Computed values

With GGA-PBEsol, we obtain for CuSn4As3 (space group P-6m2) a cell volume V of 181.5 Å³ and a number of atoms in the cell of 8.
Calculations on AuPdSn2 (space group P-31m) with PET-OMat-S (machine-learned potential) yield a volume of the conventional unit cell of 265.7 Å³ and a number of atoms in the cell of 12.
With PET-OMat-S+D3(BJ) (machine-learned potential), we obtain for MgAl2SeS3 (space group Cm, monoclinic) a cell volume (Z = 2) of 307.1 Å³.
With SevenNet-l3i5 (machine-learned potential), we obtain for Cu5Au5Sn2 (space group P2, monoclinic) a unit cell volume (Z = 1) of 198.0 Å³ and a volume per atom of 16.50 Å³.
Calculations on CdZnO2 (space group R3m, rhombohedral) with GGA-PBEsol yield a unit cell volume (hexagonal axes) of 334.0 Å³, a number of atoms in the cell of 24 and a volume per atom of 13.92 Å³.
Calculations on NbVC (space group P3m1) with SevenNet-l3i5 (machine-learned potential) yield a unit cell volume of 38.28 Å³ and a number of atoms in the cell of 3.
With GGA-PBEsol, we obtain for Sc5Mo4Ru6 (space group I4/mmm, tetragonal) a conventional cell volume (Z = 2) of 468.0 Å³.
With r2SCAN meta-GGA, we obtain for K4Ta3O8(OH)2 (space group Amm2, orthorhombic) a unit-cell volume of 461.3 Å³ and a number of atoms in the cell of 38.
Calculations on Ga2AlB3N6 (space group P3m1, trigonal) with r2SCAN+D3(BJ) yield a unit cell volume (Z = 1) of 118.4 Å³.
With GGA-PBEsol, we obtain for In3Ga3P2Sb2As2 (space group C2, monoclinic) a unit-cell volume of 631.5 Å³ and a number of atoms in the cell of 24.
Calculations on K2PdF6 (space group Fm-3m, cubic) with GGA-PBEsol yield a unit-cell volume of 558.9 Å³ and a number of formula units Z of 4.
Calculations on PdMoTe4 (space group P-3m1, trigonal) with DFT-LDA yield a conventional cell volume (Z = 1) of 146.9 Å³ and a volume per atom of 24.48 Å³.
Calculations on KSbTe2 (space group R3m) with PBE0 yield a cell volume (hexagonal axes, 12 atoms) of 427.1 Å³.
With r2SCAN meta-GGA, we obtain for WMoN (space group P2/m, monoclinic) a unit-cell volume of 72.03 Å³ and a number of formula units Z of 2.
With r2SCAN meta-GGA, we obtain for CdSbSe2I (space group C2/m, monoclinic) a unit cell volume of 593.0 Å³ and a number of atoms in the cell of 20.
Calculations on K2MgI4 (space group I4/mmm) with GGA-PBEsol yield a unit cell volume of 568.9 Å³ and a number of formula units Z of 2.